Simulation summary

formula	space group	theory	real part ε1 of the complex permittivity for 633 nm light	imaginary relative permittivity (2nk) at 633 nm
Ca5Ga2Al3Sn	P-6m2	r2SCAN meta-GGA	-0.45	20
ZrCu2Zn3	P63/mmc	r2SCAN meta-GGA	-8.1	19
HfTa4B6	Cmmm	r2SCAN meta-GGA	0.40	21
Y6BiTe5	C2/m	r2SCAN+rVV10	0.93	2.8
CaLaY2Se4	P2/m	r2SCAN+rVV10	-1.8	2.6
CaYAg2	P4/mmm	r2SCAN meta-GGA	-3.0	4.7
Nb3V8W	P3m1	r2SCAN meta-GGA	3.9	40
Ca2GaGe3	Cm	r2SCAN meta-GGA	0.18	22
Sr4NiFe3O12	Im-3m	r2SCAN+U	3.1	3.9
Ti2MnRh	P4/mmm	r2SCAN meta-GGA	11	28
LiZr3Se6	P-3m1	r2SCAN+rVV10	15	10
Sb4As3	R-3m	r2SCAN+rVV10	2.3	38
La2Ir12P7	P-6	r2SCAN meta-GGA	11	19
ScNi2Cu	I4/mmm	r2SCAN meta-GGA	-4.5	23
PbY5Te4	I4/m	r2SCAN+rVV10	6.0	7.9
Mg8Pd2Al	C2/m	r2SCAN meta-GGA	-26	14